Formula  Space group  Case  Theory  Remark  Result
Sc$_{4}$GeS$_{3}$  R-3m, rhombohedral  spin-orbit: if heavy  anisotropic Eliashberg theory in r2SCAN  -  T$_{c}$ (anisotropic Eliashberg, r2SCAN, any SOC correction included) 2.4 K
V$_{23}$C$_{6}$  Fm-3m, cubic  -  r2SCAN  -  N_3d(E$_{F}$) of V in states/(eV·V atom) 0.90; N_2p(E$_{F}$) of C in states/(eV·C atom) 0.069
Bi$_{2}$Ag$_{4}$Sr  R-3m, rhombohedral  -  r2SCAN  -  unscreened intraband plasma energy 2.27 eV; minimum unscreened plasma energy over polarizations 2.21 eV; lowest plasmon frequency 10.66 eV; solar absorptance of an opaque sample 52 %; visible light transmittance of a 10 nm film 22 %; hyperbolic bandwidth 0.00 eV
YbNaP$_{2}$S$_{6}$  P-1, triclinic  -  revPBE+D3  -  average volume per atom 20.8 Å3/atom
Pu$_{3}$PbK$_{4}$O$_{12}$  Im-3m, cubic  -  r2SCAN shifted to the HSE06 gap  -  refractive index n (λ → ∞) 2.35; ε$_{inf}$ 5.52; refractive index at 589 nm 2.93; direct-transition absorption onset at α = 1 × 10⁴ cm⁻¹ 2.22 eV; calculated offset of the absorption onset above the band gap 0.22 eV; direct-transition absorption onset at α = 10 × 10⁴ cm⁻¹ 2.25 eV
Zn$_{11}$ZrMg  C2/m, monoclinic  -  r2SCAN  -  density of states at the Fermi energy 0.25 per eV per atom
Ga$_{2}$PbTe$_{4}$  Cccm, orthorhombic  -  r2SCAN+rVV10  -  formation enthalpy -0.40 eV per atom
NbSeS  R3m, rhombohedral  -  r2SCAN+rVV10  -  energy above the convex hull 13 meV/atom; cohesion energy 5.30 eV per atom; density ρ 5.34 g/cc
PdIrGe$_{2}$  P2$_{1}$/m, monoclinic  -  r2SCAN  -  intraband plasma frequency 3.82 eV; Fermi velocity v$_{F}$ (rms) 6.64 ×10⁵ m/s; ρ$_{0λ}$ product 24.3 ×10⁻¹⁶ Ω m²; ω$_{p}$,min 2.81 eV; largest principal value of ω$_{p}$ 5.10 eV; electrical resistivity times electron mean free path (ρ·λ) for transport along the best axis 14.1 ×10⁻¹⁶ Ω m²
BeLa$_{2}$O$_{4}$  P2$_{1}$/c, monoclinic  -  HSEsol  without LO-TO splitting  maximum zone-center phonon frequency (no LO-TO splitting) 846 1/cm
NpPd$_{2}$K$_{2}$S$_{4}$  C2/m, monoclinic  -  r2SCAN  -  intraband plasma frequency 1.69 eV; Fermi velocity v$_{F}$ (rms) 2.84 ×10⁵ m/s; ρ$_{0λ}$ product 49.5 ×10⁻¹⁶ Ω m²; ω$_{p}$,min 0.27 eV; largest principal value of ω$_{p}$ 2.88 eV; electrical resistivity times electron mean free path (ρ·λ) for transport along the best axis 17.1 ×10⁻¹⁶ Ω m²
CoNb$_{4}$Si  P4/mcc, tetragonal  neutral cobalt vacancy, Co-rich chemical potentials  r2SCAN  -  E$_{form}$ 2.42 eV
Ca2Zn3Sn  Fmmm  -  r2SCAN  -  density ρ 4.85 g/cc
TiInO$_{3}$  P6$_{3}$/mcm, hexagonal  -  r2SCAN+U  -  average volume per atom 15.6 Å3/atom
AlGa$_{5}$As$_{4}$Sb$_{2}$  P3m1, trigonal  (0001)-plane biaxial strain: +2.4%, cell clamped out of plane  r2SCAN  -  calculated bandgap energy 0.00 eV
Al$_{2}$CO (aluminum monoxycarbide)  I-42d, tetragonal  -  r2SCAN  without LO-TO splitting  maximum zone-center phonon frequency (no LO-TO splitting) 827 1/cm
GaNbSi  Cmcm, orthorhombic  -  r2SCAN  metallic, and in good metals electrons carry most of the heat  κ$_{e}$ at 300 K (Wiedemann–Franz, PBEsol) 45 W/m·K; Pugh's ratio B/G 1.41; speed of sound (longitudinal) 6.73 km s⁻¹; transverse speed of sound 4.06 km s⁻¹; mean acoustic wave velocity 4.49 km s⁻¹; Debye temperature 537 K; minimal lattice thermal conductivity (k$_{min}$) 1.3 W/m·K
SnBaTe$_{2}$  P2$_{1}$/c, monoclinic  -  r2SCAN+rVV10  -  energy separation ΔE to the next valence band 0.00 eV
Bi2IrO6  Pc  -  HSE06  -  ε$_{inf}$ 12.7; optical index n 3.56; birefringence Δn 0.412; sub-gap reflectivity R 0.315; electronic polarizability 22.2 Å³ per formula unit
GaAl3O6  P-1  Nd on Ga's site, in the growth that favours it most  r2SCAN with HSE06 band edges  -  defect formation energy E^f for a mid-gap Fermi level 3.39 eV
SbInO3  R3c  -  r2SCAN  -  unit cell dimension a 5.964 Å; lattice parameter c 15.38 Å; density ρ 5.984 g/cc; avg. NN distance r$_{NN}$ 2.020 Å; mean separation ⟨d⟩ between antimony and its 3 closest neighbors 2.000 Å
wurtzite-derived MoZn$_{3}$N$_{4}$  -  biaxial ε$_{∥}$ = -2%, (001) plane  r2SCAN  -  longest Mo bond length in the first coordination shell 1.865 Å; perpendicular strain ε$_{⊥}$ along the (001) normal 1.554 %
PtBaSe$_{6}$  P-1, triclinic  -  MS0  -  calculated bandgap energy 1.09 eV
NbTaSn$_{2}$S$_{4}$  P-6m2, hexagonal  -  r2SCAN  -  V$_{zz}$ at the Nb nucleus -4.40 ×10²¹ V/m²; asymmetry parameter of the electric field gradient at Nb 0.00; absolute value of the nuclear quadrupole coupling constant of niobium 34.0 MHz; highest ν$_{NQR}$(Nb) 5.67 MHz